First-principles data

[HSE06+D3] triclinic C₂₂H₄O₂F₈ in P1̄: total magnetic moment = 0.00 μB/formula unit
[r2SCAN meta-GGA] Sr4InGe3 in Pmm2: magnetic moment per formula unit = 0.00 μB
[HSE06 hybrid DFT] tetragonal AgBaN in P4₂/mmc: total spin moment = 0.00 μB per formula unit
[r2SCAN+SOC] tetragonal FeCuN in P4/nmm (remark: another spin order may be lower): magnetic moment per formula unit = 3.59 μB
[r2SCAN meta-GGA] TiNbSn in Pnma: net moment per formula unit = 0.00 μB
[HSE06 hybrid DFT] lutetium orthoaluminate perovskite: net magnetic moment = 0.00 μB/formula unit
[DFT-LDA] cubic perovskite PbVO₃ (remark: doubtful: a missing or small moment may come from starting with too little spin, or none): total spin moment = 0.00 μB per formula unit
[r2SCAN meta-GGA] B3 beryllium telluride: magnetic moment = 0.00 μB per formula unit
[optB86b-vdW] Co7Al in Fm-3m: total magnetic moment per formula unit = 9.44 μ_B
[WC] orthorhombic uranium(V,VI) oxide in Cmmm (remark: other calculations of this phase find no net moment): total magnetic moment per formula unit = 2.00 μB
[DFT (PBE)] NaBrF2 in I-4m2: magnetic moment = 0.00 μB/formula unit
[r2SCAN+rVV10] monoclinic Pb₃Sb₂Te₆ in P2/m: total magnetic moment per formula unit = 0.00 μ_B
[r2SCAN+rVV10] rhombohedral Ce₂(C₃H₂O₆)₃·6H₂O in R32: magnetic moment per formula unit = 0.00 μB
[r2SCAN+rVV10] trigonal GeSbSe in P3̄m1: total magnetic moment = 0.00 μB/formula unit
[r2SCAN+rVV10] cubic TaZn₃ in Pm3̄m: net magnetic moment = 0.00 μB/formula unit
[r2SCAN+rVV10] monoclinic In₂VAsSe₆ in P2₁/m (remark: the magnetic order is undecided): total spin moment = 1.86 μB per formula unit